First-principles data

Q: What does DFT (r2SCAN) give for orthorhombic Co<sub>2</sub>Ni [Cmcm]?
A: The unit cell volume is 127.1 Å³ and the number of atoms in the cell is 12.